DFT results

r²SCAN+rVV10 run on RbIBr4 (C2/c) finished: quadrupole coupling size (I) = 2595 MHz, highest NQR line (I) = 778 MHz
DFT (r2SCAN) run on K2Zr(NH2)6 (No. 167) finished: quadrupole coupling size (Zr) = 5.35 MHz, highest NQR line (Zr) = 1.61 MHz, field gradient Vzz (N) = -6.13 ×10²¹ V/m², field gradient's asymmetry (N) = 0.95, quadrupole coupling size (N) = 3.03 MHz, highest NQR line (N) = 2.99 MHz
DFT (r2SCAN) run on V3GaAl (No. 12) finished: quadrupole coupling size (Al) = 6.59 MHz, highest NQR line (Al) = 1.98 MHz
r²SCAN+rVV10 run on C4H3Cl2NS (No. 14) finished: quadrupole coupling size (S) = 27.1 MHz, highest NQR line (S) = 14.3 MHz
r²SCAN+rVV10 run on NaH2SI (No. 51) finished: quadrupole coupling size (H) = 0.137 MHz, highest NQR line (H) = 0.108 MHz, field gradient Vzz (S) = -20.5 ×10²¹ V/m², field gradient's asymmetry (S) = 0.66, quadrupole coupling size (S) = 34.3 MHz, highest NQR line (S) = 18.4 MHz
DFT (r2SCAN) run on Mg2In2Ga15 (No. 166) finished: quadrupole coupling size (In) = 75.2 MHz, highest NQR line (In) = 12.5 MHz
r²SCAN+rVV10 run on BaLaCuTeSe2 (No. 62) finished: quadrupole coupling size (La) = 20.3 MHz, highest NQR line (La) = 3.96 MHz, field gradient Vzz (Cu) = 2.64 ×10²¹ V/m², field gradient's asymmetry (Cu) = 0.24, quadrupole coupling size (Cu) = 14.1 MHz, highest NQR line (Cu) = 7.10 MHz
DFT (r2SCAN) run on MgScAlO4 (Imma) finished: quadrupole coupling size (Sc) = 9.11 MHz, highest NQR line (Sc) = 1.81 MHz, field gradient Vzz (Al) = -0.64 ×10²¹ V/m², field gradient's asymmetry (Al) = 0.75, quadrupole coupling size (Al) = 2.27 MHz, highest NQR line (Al) = 0.625 MHz
DFT (r2SCAN) run on MgBeSi2As4 (No. 82) finished: quadrupole coupling size (Be) = 0.143 MHz, highest NQR line (Be) = 0.072 MHz, field gradient Vzz (As) = -19.8 ×10²¹ V/m², field gradient's asymmetry (As) = 0.69, quadrupole coupling size (As) = 149 MHz, highest NQR line (As) = 80.1 MHz
r²SCAN+rVV10 run on BaMg2As2 (No. 70) finished: quadrupole coupling size (Mg) = 2.68 MHz, highest NQR line (Mg) = 0.750 MHz, field gradient Vzz (As) = -2.36 ×10²¹ V/m², field gradient's asymmetry (As) = 0.50, quadrupole coupling size (As) = 17.8 MHz, highest NQR line (As) = 9.24 MHz
DFT (r2SCAN) run on LaPtAlSi2 (No. 107) finished: quadrupole coupling size (Al) = 8.06 MHz, highest NQR line (Al) = 2.42 MHz, field gradient Vzz (Si) = 3.43 ×10²¹ V/m², field gradient's asymmetry (Si) = 0.84
r²SCAN+U run on Sr2CoHfO6 (No. 225) finished: quadrupole coupling size (Co) = 144 MHz, highest NQR line (Co) = 30.8 MHz, field gradient Vzz (Hf) = -0.106 ×10²¹ V/m², field gradient's asymmetry (Hf) = 0.45, quadrupole coupling size (Hf) = 8.65 MHz, highest NQR line (Hf) = 1.81 MHz
DFT (r2SCAN) run on Eu2YbNbO6 (No. 14) finished: quadrupole coupling size (Nb) = 15.8 MHz, highest NQR line (Nb) = 2.54 MHz
r²SCAN+rVV10 run on Cs2ReI6 (No. 225) finished: quadrupole coupling size (I) = 813 MHz, highest NQR line (I) = 244 MHz
r²SCAN+rVV10 run on CuAu-ordered copper indium selenide finished: quadrupole coupling size (In) = 13.3 MHz, highest NQR line (In) = 2.22 MHz, field gradient Vzz (Se) = -15.1 ×10²¹ V/m², field gradient's asymmetry (Se) = 0.51
r²SCAN+rVV10 run on K2BiSbS4 (No. 10) finished: quadrupole coupling size (Sb) = 15.6 MHz, highest NQR line (Sb) = 4.63 MHz
r²SCAN+rVV10 run on C2H8Br2CdN4S2 (No. 62) finished: quadrupole coupling size (S) = 34.7 MHz, highest NQR line (S) = 17.6 MHz
r²SCAN+rVV10 run on BaZr2Se4 (No. 63) finished: quadrupole coupling size (Zr) = 14.4 MHz, highest NQR line (Zr) = 3.87 MHz
DFT (r2SCAN) run on HfZrTiNi4As4 (No. 6) finished: quadrupole coupling size (Zr) = 12.0 MHz, highest NQR line (Zr) = 3.45 MHz, field gradient Vzz (Ti) = -2.16 ×10²¹ V/m², field gradient's asymmetry (Ti) = 0.31, quadrupole coupling size (Ti) = 12.9 MHz, highest NQR line (Ti) = 2.73 MHz
DFT (r2SCAN) run on Mn2Ni3Si (No. 194) finished: quadrupole coupling size (Ni) = 11.1 MHz, highest NQR line (Ni) = 5.59 MHz, field gradient Vzz (Si) = -4.33 ×10²¹ V/m², field gradient's asymmetry (Si) = 0.00
DFT (r2SCAN) run on Ti5ZnSb3 (No. 193) finished: quadrupole coupling size (Sb) = 89.8 MHz, highest NQR line (Sb) = 25.0 MHz
r²SCAN+rVV10 run on SrU2S6 (No. 162) finished: quadrupole coupling size (S) = 0.729 MHz, highest NQR line (S) = 0.369 MHz
DFT (r2SCAN) run on BaMg6Ge2 (No. 123) finished: quadrupole coupling size (Ge) = 61.0 MHz, highest NQR line (Ge) = 10.2 MHz
DFT (r2SCAN) run on V2CuAl3 (No. 194) finished: quadrupole coupling size (Cu) = 8.41 MHz, highest NQR line (Cu) = 4.21 MHz, field gradient Vzz (Al) = 0.60 ×10²¹ V/m², field gradient's asymmetry (Al) = 0.40, quadrupole coupling size (Al) = 2.11 MHz, highest NQR line (Al) = 0.616 MHz